Calculated properties

We ran DFT-PBEsol on SrIrO6I (P312) and found that its hole eff. mass (directional harmonic avg.) is 1.812 mₑ, its arithmetic mean of the Voigt and Reuss shear moduli is 44.23 GPa, its Hill-averaged Young's modulus is 114.9 GPa, its second-order elastic constant C11 is 204.6 GPa and its second-order elastic constant C12 is 102.6 GPa.

We ran WC on Na2LaBiTe4 (No. 10) (remark: doubtful) and found that its hole eff. mass (directional harmonic avg.) is 0.404 mₑ.

When Lu3ScC2Cl4 (Pm) is calculated with MS-PBEl, the hole eff. mass (directional harmonic avg.) is 0.949 mₑ.

We ran WC on Mg4AsSe2Cl (I4/mmm) and found that its hole eff. mass (directional harmonic avg.) is 0.530 mₑ.

We ran DFT-PBEsol on In3GaAl3P7 (No. 160) (-2% biaxial strain in the (0001) plane) and found that its hole eff. mass (directional harmonic avg.) is 0.292 mₑ, its strain energy E_s is 9.469 meV/atom and its mean in-plane stress (negative in compression) is -3.427 GPa.

When MgZnSc4Se8 (F-43m) is calculated with mBJ, the hole eff. mass (directional harmonic avg.) is 0.505 mₑ.

We ran DFT-PBEsol on CaSrBiAsO6 (No. 146) and found that its hole eff. mass (directional harmonic avg.) is 1.573 mₑ, its arithmetic mean of the Voigt and Reuss shear moduli is 54.05 GPa, its Hill-averaged Young's modulus is 142.8 GPa, its second-order elastic constant C11 is 236.8 GPa and its second-order elastic constant C12 is 107.4 GPa.

When C6Cl2N2S4 (No. 14) (at 4 GPa) is calculated with r2SCAN+D4 (remark: doubtful), the hole eff. mass (directional harmonic avg.) is 1.529 mₑ.

When MgTl2SiTeSe3 (No. 8) is calculated with DFT (LDA), the hole eff. mass (directional harmonic avg.) is 0.407 mₑ.

We ran DFT-r2SCAN on Sr2AgO2Cl (No. 166) (remark: doubtful) and found that its hole eff. mass (directional harmonic avg.) is 5.773 mₑ.

When Ba3ZrTi2O9 (No. 25) (+3% biaxial strain in the (010) plane, other dimensions held) is calculated with DFT-r2SCAN (remark: doubtful), the hole eff. mass (directional harmonic avg.) is 1.448 mₑ.

When C6HF5O (Cc) (-2% uniaxial strain along [100]) is calculated with r2SCAN+D3(BJ)-ATM (remark: doubtful), the hole eff. mass (directional harmonic avg.) is 7.301 mₑ.

We ran DFT-r2SCAN on Li3Nb2BiO9 (No. 164) and found that its hole eff. mass (directional harmonic avg.) is 1.695 mₑ.

We ran DFT-r2SCAN on B6As5Sb (No. 6) and found that its hole eff. mass (directional harmonic avg.) is 0.228 mₑ and its median of the optical transition energies is 5.764 eV.

When ordered Cd0.5Hg0.25Zn0.25S0.25Te0.75 (No. 38) is calculated with DFT-HSE06, the hole eff. mass (directional harmonic avg.) is 0.184 mₑ and the ΔE_mix vs. Amm2 Cd3ZnSTe3 and Amm2 Hg3ZnSTe3 is -9.283 meV/atom.

We ran DFT-PBEsol on AlO (Imm2) (on the lattice of GaO) and found that its hole eff. mass (directional harmonic avg.) is 1.310 mₑ, its arithmetic mean of the Voigt and Reuss shear moduli is 44.10 GPa, its Hill-averaged Young's modulus is 113.5 GPa, its ν_H is 0.287 and its longitudinal wave speed c_L in a polycrystal is 7.965 km/s.

We ran GFN1-xTB (tight binding) on GeSi5 (No. 21) (+3% biaxial strain in the (001) plane) (remark: doubtful: the gap is so narrow that the bands may be inverted) and found that its hole eff. mass (directional harmonic avg.) is 0.449 mₑ.

When ordered RbNaS0.5Te0.5 (No. 99) is calculated with DFT-PBEsol (remark: doubtful), the hole eff. mass (directional harmonic avg.) is 1.051 mₑ.

We ran DFT-PBEsol on YScO4 (No. 8) and found that its hole eff. mass (directional harmonic avg.) is 1.827 mₑ, its arithmetic mean of the Voigt and Reuss shear moduli is 73.27 GPa, its Hill-averaged Young's modulus is 192.3 GPa, its ν_H is 0.312 and its longitudinal wave speed c_L in a polycrystal is 7.513 km/s.

When MgB2GeO6 (No. 148) (+4.5% shear strain between [1-100] and [0001]) is calculated with DFT-r2SCAN, the hole eff. mass (directional harmonic avg.) is 1.538 mₑ, the strain energy E_s is 4.265 meV/atom and the tangential stress is 3.480 GPa.

When ordered Zn0.5Hg0.5S0.5Se0.5 (No. 156) (-3% biaxial strain in the (10-10) plane) is calculated with TASK, the hole eff. mass (directional harmonic avg.) is 0.348 mₑ.

When MgBe3Se4 (P-43m) is calculated with DFT-HSE06, the hole eff. mass (directional harmonic avg.) is 0.433 mₑ.

When TiSi4C5 (R3m) (+2% uniaxial strain along [1-100]) is calculated with DFT-r2SCAN, the hole eff. mass (directional harmonic avg.) is 0.805 mₑ, the strain energy E_s is 5.434 meV/atom and the tension-positive uniaxial stress is 8.057 GPa.

We ran PBEsol+D3(BJ) on Ca2MgB2O6 (No. 12) (remark: doubtful) and found that its hole eff. mass (directional harmonic avg.) is 1.445 mₑ.

We ran DFT-r2SCAN on ordered AgAl0.5Ga0.5S2 (No. 82) (1 + 1 superlattice) and found that its hole eff. mass (directional harmonic avg.) is 0.759 mₑ.

When AlAgMo2O8 (No. 164) (on the lattice of ScAgMo2O8) is calculated with DFT-PBEsol (remark: doubtful), the hole eff. mass (directional harmonic avg.) is 6.556 mₑ.

When Na2HgBr2Cl2 (No. 65) is calculated with DFT (LDA), the hole eff. mass (directional harmonic avg.) is 0.805 mₑ.

When PbTiP2O8 (No. 12) is calculated with PBEsol+U (remark: doubtful), the hole eff. mass (directional harmonic avg.) is 2.447 mₑ.

When calcium metatantalate (No. 12) is calculated with PBEsol+U (remark: doubtful), the hole eff. mass (directional harmonic avg.) is 1.371 mₑ.

When CuAgB2S2Se2 (C2) is calculated with DFT-PBEsol, the hole eff. mass (directional harmonic avg.) is 0.726 mₑ, the arithmetic mean of the Voigt and Reuss shear moduli is 35.49 GPa, the Hill-averaged Young's modulus is 95.44 GPa, the frequency of the highest optical mode at Γ in the computed cell is 642.4 1/cm, the ΔE_mix vs. I212121 CuBSSe and I212121 AgBSSe is 25.88 meV/atom and the ν_H is 0.345.

We ran vdW-DF-cx on Na6AsPS8 (No. 6) (-2% uniaxial strain along [001]) (remark: doubtful) and found that its hole eff. mass (directional harmonic avg.) is 2.551 mₑ.

We ran r2SCAN+D4 on SiCl4 (I-43m) and found that its hole eff. mass (directional harmonic avg.) is 2.254 mₑ.